Computed values

Hg3TeSe2 [Cc] was studied in r²SCAN+rVV10, where its cell volume equals 739.4 Å³ and its number of formula units Z equals 4.
Within PBEsol, Fe6Ga [R-3m] is found to have a cell volume (hexagonal axes) of 235.6 Å³, a number of atoms in the cell of 21 and a volume per atom of 11.22 Å³.
Within PET-OMat-S (machine-learned potential), CdBe2HgTe4 [I-42m] is found to have a cell volume of 464.6 Å³, a number of atoms in the cell of 16 and a volume per atom of 29.03 Å³.
Pb4BaS5 [Immm] was studied in PET-OMat-S (machine-learned potential), where its cell volume equals 568.5 Å³ and its number of formula units Z equals 2.
Within r2SCAN, CeAuAsO [P4/nmm] is found to have a cell volume of 142.2 Å³, a number of atoms in the cell of 8 and a volume per atom of 17.78 Å³.
Within PET-OMAD-S (machine-learned potential), BiTi2Hf2Sb [I4mm] is found to have a cell volume (12 atoms) of 242.0 Å³ and a volume per atom of 20.17 Å³.
HfO2 [P42/nmc] was studied in PBE, where its cell volume (6 atoms) equals 67.35 Å³.
Ag6Ca8Sr [R-3] was studied in r2SCAN, where its cell volume (hexagonal axes) equals 1369 Å³ and its number of atoms in the cell equals 45.
Na4B2O5 [C2/c] was studied in r2SCAN, where its cell volume equals 491.9 Å³ and its number of atoms in the cell equals 44.
HInO2 [R3m] was studied in AM05, where its cell volume (hexagonal axes, Z = 3) equals 131.9 Å³.
antiferroelectric orthorhombic lead hafnate was studied in r2SCAN, where its cell volume equals 564.0 Å³ and its number of formula units Z equals 8.
Mg2PbI6 [Cm] was studied in PBEsol+D3(BJ), where its cell volume (Z = 2) equals 594.1 Å³ and its volume per atom equals 33.01 Å³.
Rh3FeSc4 [I4/mmm] was studied in PBEsol, where its cell volume equals 251.4 Å³, its number of atoms in the cell equals 16 and its volume per atom equals 15.71 Å³.
AlNb3CN3 [Pmm2] was studied in r2SCAN, where its cell volume equals 83.08 Å³ and its number of formula units Z equals 1.
Al2Co3Si [P-3m1] was studied in r2SCAN, where its cell volume equals 65.88 Å³ and its number of formula units Z equals 1.
Pb2FeC6N6 [P-3] was studied in LDA+U (remark: doubtful: it relaxed to a cell whose proportions differ from the given one's by over 8%), where its cell volume (15 atoms) equals 230.0 Å³.